Simulation summary

Calculations on V2CrPtN (space group P4/mmm) with r2SCAN yield an intraband plasma frequency of 4.04 eV, a root-mean-square Fermi velocity of 3.34 ×10⁵ m/s, a bulk resistivity × electron mean free path of 11.2 ×10⁻¹⁶ Ω m², a minimum plasma frequency of 3.91 eV, a ħω_p (max) of 4.28 eV and a resistivity × MFP along the best axis of 10.8 ×10⁻¹⁶ Ω m².

With r2SCAN, we obtain for TiNiAl (space group Amm2) an intraband plasma frequency of 2.37 eV, a root-mean-square Fermi velocity of 2.13 ×10⁵ m/s, a bulk resistivity × electron mean free path of 20.2 ×10⁻¹⁶ Ω m², a minimum plasma frequency of 2.25 eV, a ħω_p (max) of 2.47 eV and a resistivity × MFP along the best axis of 18.4 ×10⁻¹⁶ Ω m².

Calculations on ScTi₄Fe₅ (space group P4/mmm) with r2SCAN yield an intraband plasma frequency of 4.00 eV, a root-mean-square Fermi velocity of 6.14 ×10⁵ m/s, a bulk resistivity × electron mean free path of 19.0 ×10⁻¹⁶ Ω m², a minimum plasma frequency of 3.35 eV, a ħω_p (max) of 4.29 eV and a resistivity × MFP along the best axis of 16.6 ×10⁻¹⁶ Ω m².

Calculations on ScZn₂Ga (space group Cmcm) with r2SCAN yield an intraband plasma frequency of 3.36 eV, a root-mean-square Fermi velocity of 3.98 ×10⁵ m/s, a bulk resistivity × electron mean free path of 19.1 ×10⁻¹⁶ Ω m², a minimum plasma frequency of 2.16 eV, a ħω_p (max) of 4.28 eV and a resistivity × MFP along the best axis of 12.8 ×10⁻¹⁶ Ω m².

Calculations on LaCoNi2 (space group R-3m) with r2SCAN yield an intraband plasma frequency of 3.64 eV, a root-mean-square Fermi velocity of 3.80 ×10⁵ m/s, a bulk resistivity × electron mean free path of 14.9 ×10⁻¹⁶ Ω m², a minimum plasma frequency of 2.78 eV, a ħω_p (max) of 4.00 eV and a resistivity × MFP along the best axis of 12.4 ×10⁻¹⁶ Ω m².

With r2SCAN, we obtain for ErPdSn (space group P6̄2m) an intraband plasma frequency of 3.21 eV, a root-mean-square Fermi velocity of 5.04 ×10⁵ m/s, a bulk resistivity × electron mean free path of 24.6 ×10⁻¹⁶ Ω m², a minimum plasma frequency of 2.70 eV, a ħω_p (max) of 4.05 eV and a resistivity × MFP along the best axis of 15.3 ×10⁻¹⁶ Ω m².

Calculations on La₂InF₂ (space group I4/mmm) with r2SCAN yield an intraband plasma frequency of 2.79 eV, a root-mean-square Fermi velocity of 4.08 ×10⁵ m/s, a bulk resistivity × electron mean free path of 29.4 ×10⁻¹⁶ Ω m², a minimum plasma frequency of 1.12 eV, a ħω_p (max) of 3.33 eV and a resistivity × MFP along the best axis of 21.9 ×10⁻¹⁶ Ω m².

With r2SCAN, we obtain for Ag₂GaAl₆ (space group Immm) an intraband plasma frequency of 8.67 eV, a root-mean-square Fermi velocity of 11.3 ×10⁵ m/s, a bulk resistivity × electron mean free path of 8.00 ×10⁻¹⁶ Ω m², a minimum plasma frequency of 7.92 eV, a ħω_p (max) of 9.49 eV and a resistivity × MFP along the best axis of 6.64 ×10⁻¹⁶ Ω m².

With r2SCAN, we obtain for Ca₅Mg₄Zn (space group P4/mmm) an intraband plasma frequency of 5.35 eV, a root-mean-square Fermi velocity of 6.67 ×10⁵ m/s, a bulk resistivity × electron mean free path of 12.3 ×10⁻¹⁶ Ω m², a minimum plasma frequency of 5.28 eV, a ħω_p (max) of 5.48 eV and a resistivity × MFP along the best axis of 12.1 ×10⁻¹⁶ Ω m².

Calculations on CsV₂TeO₈ (space group P3̄) with r2SCAN yield an intraband plasma frequency of 1.08 eV, a root-mean-square Fermi velocity of 1.52 ×10⁵ m/s, a bulk resistivity × electron mean free path of 66.4 ×10⁻¹⁶ Ω m², a minimum plasma frequency of 0.05 eV, a ħω_p (max) of 1.32 eV and a resistivity × MFP along the best axis of 44.3 ×10⁻¹⁶ Ω m².

With r2SCAN, we obtain for Pr3Mn4Sn4 (space group Immm) an intraband plasma frequency of 1.73 eV, a root-mean-square Fermi velocity of 2.27 ×10⁵ m/s, a bulk resistivity × electron mean free path of 40.7 ×10⁻¹⁶ Ω m², a minimum plasma frequency of 1.62 eV, a ħω_p (max) of 1.82 eV and a resistivity × MFP along the best axis of 37.2 ×10⁻¹⁶ Ω m².

With r²SCAN+U, we obtain for trivanadium heptoxide (space group I4/mmm) an intraband plasma frequency of 1.70 eV, a root-mean-square Fermi velocity of 4.37 ×10⁵ m/s, a bulk resistivity × electron mean free path of 75.3 ×10⁻¹⁶ Ω m², a minimum plasma frequency of 0.14 eV, a ħω_p (max) of 2.93 eV and a resistivity × MFP along the best axis of 25.2 ×10⁻¹⁶ Ω m².

With r2SCAN, we obtain for NiPd2Pt (space group P4/mmm) an intraband plasma frequency of 6.40 eV, a root-mean-square Fermi velocity of 5.32 ×10⁵ m/s, a bulk resistivity × electron mean free path of 7.70 ×10⁻¹⁶ Ω m², a minimum plasma frequency of 5.53 eV, a ħω_p (max) of 6.80 eV and a resistivity × MFP along the best axis of 6.97 ×10⁻¹⁶ Ω m².

Calculations on NbMo7 (space group P4/mmm) with r2SCAN yield an intraband plasma frequency of 6.70 eV, a root-mean-square Fermi velocity of 7.86 ×10⁵ m/s, a bulk resistivity × electron mean free path of 9.39 ×10⁻¹⁶ Ω m², a minimum plasma frequency of 6.69 eV, a ħω_p (max) of 6.73 eV and a resistivity × MFP along the best axis of 9.29 ×10⁻¹⁶ Ω m².

Calculations on SrAlIrO6 (space group P312) with r2SCAN yield an intraband plasma frequency of 0.38 eV, a root-mean-square Fermi velocity of 0.65 ×10⁵ m/s, a bulk resistivity × electron mean free path of 253 ×10⁻¹⁶ Ω m², a minimum plasma frequency of 0.31 eV, a ħω_p (max) of 0.41 eV and a resistivity × MFP along the best axis of 236 ×10⁻¹⁶ Ω m².

With r2SCAN, we obtain for Sr7Al4Ge9 (space group Fmm2) an intraband plasma frequency of 1.84 eV, a root-mean-square Fermi velocity of 3.03 ×10⁵ m/s, a bulk resistivity × electron mean free path of 48.1 ×10⁻¹⁶ Ω m², a minimum plasma frequency of 1.05 eV, a ħω_p (max) of 2.48 eV and a resistivity × MFP along the best axis of 29.9 ×10⁻¹⁶ Ω m².